Calculated properties

NaClO4·2H2O (P-1)
functional: r2SCAN+rVV10
highest phonon frequency: 3767 cm-1
highest longitudinal phonon frequency at gamma: 3767 cm-1
mean phonon frequency: 847 cm-1
Debye temperature of the mean phonon frequency: 1624 K
widest phonon gap: 1924 cm-1
zero point energy: 157.5 meV/atom

V5S8 (C2/m)
functional: r²SCAN
remark: may be too low, without LO-TO splitting
highest phonon frequency: 437 cm-1